{"compound": "triclinic C14H18Cl2N2O2", "space_group": "P-1", "method": "r2SCAN+rVV10", "elastic constant (C11) [GPa]": 37.0, "elastic constant (C12) [GPa]": 9.8, "elastic constant (C13) [GPa]": 8.2, "elastic constant (C22) [GPa]": 41.5, "elastic constant (C23) [GPa]": 17.5, "elastic constant (C33) [GPa]": 21.6}
{"compound": "Ba2TiO4", "space_group": "I4/mmm", "method": "r2SCAN meta-GGA", "elastic constant (C11) [GPa]": 211, "elastic constant (C12) [GPa]": 78.2, "elastic constant (C13) [GPa]": 68.4, "elastic constant (C33) [GPa]": 177, "elastic constant (C44) [GPa]": 41.9, "elastic constant (C66) [GPa]": 90.0}
{"compound": "tetragonal BaCaMgAu2", "space_group": "I-4m2", "method": "r2SCAN meta-GGA", "elastic constant (C11) [GPa]": 56.0, "elastic constant (C12) [GPa]": 37.0, "elastic constant (C13) [GPa]": 32.4, "elastic constant (C33) [GPa]": 65.6, "elastic constant (C44) [GPa]": 10.8, "elastic constant (C66) [GPa]": 22.2}
{"compound": "rhombohedral Ca5Y3Se8", "space_group": "R-3m", "method": "r2SCAN+rVV10", "elastic constant (C11) [GPa]": 119, "elastic constant (C12) [GPa]": 31.4, "elastic constant (C13) [GPa]": 45.1, "elastic constant (C33) [GPa]": 105, "elastic constant (C44) [GPa]": 56.6, "elastic constant (C14) [GPa]": -19.1}
{"compound": "rhombohedral BaSrZn2", "space_group": "R3m", "method": "r2SCAN+rVV10", "elastic constant (C11) [GPa]": 39.5, "elastic constant (C12) [GPa]": 13.0, "elastic constant (C13) [GPa]": 9.8, "elastic constant (C33) [GPa]": 17.8, "elastic constant (C44) [GPa]": 4.3, "elastic constant (C14) [GPa]": 2.0}
{"compound": "NiAs-type scandium monotelluride", "space_group": "P6_3/mmc", "method": "r2SCAN+rVV10", "elastic constant (C11) [GPa]": 101, "elastic constant (C12) [GPa]": 37.0, "elastic constant (C13) [GPa]": 63.1, "elastic constant (C33) [GPa]": 116, "elastic constant (C44) [GPa]": 66.0}
{"compound": "tetragonal Y8BiSb5", "space_group": "I-4", "method": "r2SCAN+rVV10", "elastic constant (C16) [GPa]": 0.1}
{"compound": "Y2IrSn", "space_group": "P21/m", "method": "r2SCAN meta-GGA", "elastic constant (C44) [GPa]": 47.4, "elastic constant (C55) [GPa]": 34.4, "elastic constant (C66) [GPa]": 38.9, "elastic constant (C15) [GPa]": -10.2, "elastic constant (C25) [GPa]": 6.2, "elastic constant (C35) [GPa]": 7.3}